- TmCu3Ni4O12 [Im-3]: DFT-r2SCAN (remark: 4f moments left out) magnetic moment 4.0 μB per formula unit
- LuY$_{2}$BeB$_{5}$ [Amm2, #38]: DFT-r2SCAN total magnetic moment 0.00 μB/formula unit
- LiGaGe [F-43m]: DFT-r2SCAN total spin moment 0.00 μB/formula unit
- Ac$_{3}$Pd$_{4}$Bi [P$\bar{6}$, #174]: DFT-PBE total magnetic moment 0.00 μB per formula unit
- Rb2NaFeF6 [Fm-3m]: PBE+U (remark: other calculations of this phase find no net moment) total magnetic moment 5.0 μB per formula unit
- LaAu$_{2}$Al$_{2}$ [I4/mmm, #139]: DFT-PBEsol total magnetic moment 0.00 μB per formula unit
- Fe$_{2}$TiSi [P4/mmm, #123]: DFT-r2SCAN total magnetization per formula unit 0.00 μ_B
- Fe4As2O9 [Pbam]: r²SCAN+U total spin moment 0.00 μB/formula unit
- Sc$_{2}$Cu$_{3}$Si [P6$_{3}$/mmc, #194]: DFT-r2SCAN net magnetic moment 0.00 μB/formula unit
- Cr5B3 [I4/mcm]: r²SCANh total spin moment 2.85 μB per formula unit
- Heusler MnRu$_{2}$Si: DFT-PBE (remark: not the ground state) magnetic moment per formula unit 3.01 μB
- Pd$_{2}$TiO$_{4}$ [P2/m, #10]: DFT-HSE06 net magnetic moment 0.00 μB/formula unit